First-principles data

tetragonal Y3PdAg2 (#123) (P = 1 GPa) was studied in PET-MAD-S 1.6 (machine-learned potential) (remark: without LO-TO splitting), where its highest phonon wavenumber at q = 0 (without LO–TO splitting) equals 162 1/cm.

Within HSE06 hybrid DFT, monoclinic ordered Hf0.5Ti0.5S2 (#12) is found to have a calculated lowest direct bandgap of 1.14 eV, a calculated Eg^SOC of 1.08 eV and a calculated smallest direct gap including spin–orbit coupling (SOC) of 1.08 eV.

Within r2SCAN meta-GGA, rhombohedral LaAl4Si3 (#166) is found to have a volume per atom of 20 Å³ per atom.

monoclinic Y5BiSe4 (#12) was studied in r2SCAN+rVV10, where its calculated band gap equals 0.0 eV.

Within HSE06 hybrid DFT, type-II clathrate germanium is found to have an undoped Seebeck coefficient at 900 K of -596 uV/K.

Within DFT (PBEsol), orthorhombic TaMoPd2 (#65) is found to have a Poisson's ratio from the Hill-averaged bulk and shear moduli of 0.306, a polycrystalline longitudinal sound velocity of 5.393 km/s, a transverse wave speed cT in a polycrystalline solid of 2.853 km/s and a Debye temperature from elastic constants of 383.0 K.

Within r2SCAN meta-GGA, Sc6Ga2C (Fm-3m) is found to have an intensity reflection coefficient at 450 nm of 40 %, an intensity reflection coefficient at 550 nm of 44 %, an intensity reflection coefficient at 633 nm of 55 % and an intensity reflection coefficient at 650 nm of 56 %.

Within r2SCAN meta-GGA, triclinic KLi3PbO4 (010) (#2) (terminated by K over O, from the bulk band edges) is found to have a surface ionization potential of 4.5 eV.

tetragonal AcNb4C4 (#87) was studied in r2SCAN meta-GGA, where its magnetization M equals 0.0 μ_B/atom.

Within HSE06+D3(BJ), trigonal Hf2TiSe6 (#164) (at the lattice parameters of Hf2TiS6) is found to have a lowest optical-branch frequency at the BZ center (negative for an imaginary mode) of 38.07 1/cm.

Within r2SCAN shifted to the HSE06 gap, Am2Zr7O16 (R-3) is found to have a calculated offset of the absorption onset above the band gap of 0.18 eV, a lowest photon energy with direct absorption coefficient α_dir ≥ 10 μm⁻¹ of 1.51 eV, an optical absorption coefficient for vertical transitions at a wavelength of 589 nm of 18 per μm and an ideal PCE at 0.5 μm absorber thickness (direct transitions only) of 29.1 %.

Within r2SCAN meta-GGA, the As_Zn defect in orthorhombic zinc metagermanate (#62) (1 out of 8) is found to have a length of lattice vector a of 5.169 Å, a unit-cell parameter b of 7.367 Å, a lattice parameter c of 5.026 Å, an average nearest-neighbor distance at the 4-coordinate dopant site of 2.069 Å and a change in cell volume per atom of 3.289 %.

rock-salt zinc(II) oxide (ε_biax = +1.5% in the (110) plane, all other strains zero) was studied in HSE06 hybrid DFT, where its calculated band gap equals 2.3 eV. As measured, unstrained ZnO (hexagonal, P63mc) has a band gap of 3.3 eV.

monoclinic Fe3PdSb8 (110) (#10) was studied in PET-MAD, on structures that it relaxed and DFT didn't (remark: on (110), next to Fe), where its dissociative adsorption barrier of gas-phase H2O (MLIP, on MLIP-relaxed structures) equals 0.72 eV, its activation energy for H2O* dissociation (ML potential energies and geometries) equals 1.20 eV and its H2O dissociation TS energy from a machine-learning potential on structures it optimized equals 0.723 eV.

orthorhombic Ba2ThO4 (#55) was studied in r2SCAN meta-GGA, where its magnetization M equals 0.0 μ_B/atom.

triclinic BeAl2SiO6 (#2) was studied in r2SCAN+rVV10, where its magnetization M equals 0.0 μ_B/atom.